{"compound": "tellurium trioxide", "space_group": "No. 204", "method": "r²SCAN", "magnetic moment [μB per formula unit]": 0.00}
{"compound": "ErAs", "space_group": "Fm-3m", "method": "r²SCAN", "remark": "not the ground state", "magnetic moment [μB per formula unit]": 2.91}
{"compound": "Co9Sc2Zr", "space_group": "No. 166", "method": "r²SCAN", "magnetic moment [μB per formula unit]": 12.01}
{"compound": "orthorhombic perovskite barium plumbate", "method": "r²SCAN", "magnetic moment [μB per formula unit]": 0.00}
{"compound": "KScSe2", "space_group": "No. 164", "method": "r2SCAN+rVV10", "magnetic moment [μB per formula unit]": 0.00}
{"compound": "Rb3AuTe2", "space_group": "R-3c", "method": "PBE", "magnetic moment [μB per formula unit]": 0.00}
{"compound": "Fe2NNiZn", "space_group": "No. 123", "method": "WC", "remark": "another spin order may be lower", "magnetic moment [μB per formula unit]": 4.09}
{"compound": "Cr23C6-type B6Ni23", "method": "r²SCAN", "magnetic moment [μB per formula unit]": 0.00}
{"compound": "Co2GeMg4O8", "space_group": "No. 129", "method": "r2SCAN+U", "magnetic moment [μB per formula unit]": 0.00}
{"compound": "Br6Ra2Sr", "space_group": "No. 189", "method": "r2SCAN+rVV10", "magnetic moment [μB per formula unit]": 0.00}
{"compound": "Au4Mg3Mn", "space_group": "No. 139", "method": "BEEF-vdW", "remark": "another spin order may be lower", "magnetic moment [μB per formula unit]": 4.12}
{"compound": "LiTi2V2O6", "space_group": "C2", "method": "r²SCAN", "magnetic moment [μB per formula unit]": 1.0}
{"compound": "CoMgO2", "space_group": "No. 123", "method": "LDA", "remark": "other calculations of this phase find no net moment", "magnetic moment [μB per formula unit]": 1.51}
{"compound": "Co2Ga3Ni", "space_group": "No. 160", "method": "r²SCAN", "remark": "the magnetic order is undecided", "magnetic moment [μB per formula unit]": 0.00}
{"compound": "CoC4N2H8O4", "space_group": "No. 12", "method": "SOGGA", "remark": "another spin order may be lower", "magnetic moment [μB per formula unit]": 3.00}
{"compound": "MgGa2O4", "space_group": "P213", "method": "r²SCAN", "magnetic moment [μB per formula unit]": 0.00}
{"compound": "Ir2AgSn", "space_group": "Fm-3m", "method": "r²SCAN", "magnetic moment [μB per formula unit]": 0.00}
{"compound": "CuMnRbSTe", "space_group": "No. 20", "method": "HLE17", "remark": "not the ground state", "magnetic moment [μB per formula unit]": 5.00}
{"compound": "F13Fe4", "space_group": "No. 115", "method": "r2SCAN+U", "magnetic moment [μB per formula unit]": 0.00}
{"compound": "Co3Ir", "space_group": "No. 187", "method": "r²SCAN", "remark": "doubtful: two programs disagree under PBEsol", "magnetic moment [μB per formula unit]": 6.09}
{"compound": "Na4CaMgPd4", "space_group": "Cmmm", "method": "r²SCAN", "magnetic moment [μB per formula unit]": 0.00}
{"compound": "CoFeNi", "space_group": "No. 44", "method": "PBEsol", "magnetic moment [μB per formula unit]": 4.76}
{"compound": "PtTeICl", "space_group": "P21/m", "method": "optB86b-vdW", "magnetic moment [μB per formula unit]": 0.00}
{"compound": "AgGaAl4S8", "space_group": "P-42m", "method": "r²SCAN", "magnetic moment [μB per formula unit]": 0.00}